Crystal  Symmetry  Case  Method  Remark  Result  lab value
tetragonal AgInS$_{2}$  -  -  r²SCAN+rVV10  -  incompressibility 62 GPa  bulk modulus 54.1 GPa (chalcopyrite)
MgAl$_{4}$As$_{4}$Se  R3m, no. 160  -  DFT (LDA)  -  calculated E$_{g}$^dir 1.427 eV  -
CaAs$_{2}$O$_{6}$(10$\bar{1}$1)  P$\bar{3}$1m, no. 162  -  DFT-r2SCAN  -  E$_{vac}$ − E$_{VBM}$ 7.4 eV  -
Ag2TeO2  R-3m  -  r²SCAN+rVV10  -  V/N 19 Å3/atom  -
CdZnTe$_{2}$  Cm, no. 8  cadmium monovacancy (V$_{\mathrm{Cd}}$), site 2a at 0.24 0 0.74  r²SCAN+rVV10 with HSE06 band edges  -  no. of unpaired electrons for defect charge +2 0.00; no. of unpaired electrons for defect charge 0 0.00; no. of unpaired electrons for defect charge -1 1; no. of unpaired electrons for defect charge -2 0.00  -
Cs$_{2}$Cd$_{2}$Te$_{3}$  C2/c, no. 15  -  DFT-r2SCAN  -  calculated direct band gap 1.71 eV  -
amorphous 46.6SiO$_{2}$-22.7Al$_{2}$O$_{3}$-30.7CaO (mol%)  -  -  r²SCAN+rVV10  a learned potential made the glass  Cahill-Pohl lower limit to the thermal conductivity at 300 K 1.1 W/mK; high-temperature minimum thermal conductivity (Cahill model) 1.3 W/mK; compressional wave velocity 6.10 km/s; transverse speed of sound 3.46 km/s  -
CoAs2  P21/c  -  HSE06 + SOC  -  intrinsic S(300 K) along the σ$_{max}$ axis 64 μV K⁻¹; intrinsic S(600 K) along the σ$_{max}$ axis 41 μV K⁻¹; intrinsic S(900 K) along the σ$_{max}$ axis -22 μV K⁻¹; intrinsic Seebeck coefficient along the second most conductive axis at 300 K -3 μV K⁻¹; intrinsic Seebeck coefficient along the second most conductive axis at 600 K -57 μV K⁻¹; intrinsic Seebeck coefficient along the second most conductive axis at 900 K 22 μV K⁻¹  -